Simulation summary

Formula; Symmetry; System; Theory; WF [eV]; expt.
Fe3SnGe; -; (10-11) film, about 8 Å thick (on the ordered crystal's own axes), with Os for the outermost Fe; mBEEF; 4.82; -
orthorhombic CoTe2; Pnnm; (101) surface; DFT-r2SCAN; 4.70; -
MnP-type nickel monosilicide; Pnma, no. 62; (111)-oriented surface, no spin; DFT-r2SCAN; 4.73; NiSi (Pnma): work function 4.84 eV
trigonal yttrium tantalum carbide (Y2TaC2); P-3m1, no. 164; (0001)-oriented surface; r2SCAN+D4; 4.01; -
tetragonal vanadium manganese arsenide (VMnAs); P4/nmm, no. 129; (110)-oriented surface, terminated by a half layer of V over MnAs; DFT-r2SCAN; 3.97; -
tetragonal Ti-Ni-Pd compound Ti4NiPd; P4/mmm, no. 123; (100)-oriented surface, terminated by Ti2Ni over Ti2Pd; DFT-r2SCAN; 3.53; -
G-phase Ta6Fe16Si7; -; (100)-oriented surface, terminated by 4 Fe over 4 Fe and Ta; DFT-r2SCAN; 4.23; -
tetragonal Y-Co-Ga compound Y2CoGa8; P4/mmm, no. 123; (100)-oriented surface, terminated by Y2CoGa3 over 5 Ga; DFT-r2SCAN; 3.61; -
orthorhombic magnesium platinum silicide (MgPtSi); Pnma, no. 62; (100)-oriented surface, terminated by a half layer of Mg over a half layer of Mg and Pt; DFT-r2SCAN; 3.43; -
tetragonal hafnium nickel ruthenium antimonide (Hf2NiRuSb2); I-42d, no. 122; (101)-oriented surface, terminated by a half layer of HfSb over Ru, HfSb and Ni; DFT-r2SCAN; 3.84; -
cubic tantalum zinc nitride (Ta3Zn2N); P4_132, no. 213; (100)-oriented surface, terminated by a half layer of TaN over Zn; DFT-r2SCAN; 4.07; -
tetragonal Ca-La-Ni compound Ca2LaNi; P4mm, no. 99; (110)-oriented surface, 5.0 Å film; DFT-r2SCAN; 2.70; -
monoclinic Mg-Ga-Al compound Mg17GaAl11; Cm, no. 8; (11-1)-oriented surface, terminated by 2 Mg over 2 Al, Mg, 2 Mg, Mg and 3 Al; DFT-r2SCAN; 3.78; -
rhombohedral tin telluride (Sn2Te3); R-3m, no. 166; nanosheet, 3 layers; DFT-PBEsol; 4.86; -
rhombohedral niobium palladium sulfide (Nb3PdS6); R-3, no. 148; (11-20)-oriented surface, 11.6 Å film; HSE12s; 5.43; -
SrPt3Si2; P63/mmc; (10-10) surface, 7.2 Å film; DFT-r2SCAN; 4.37; -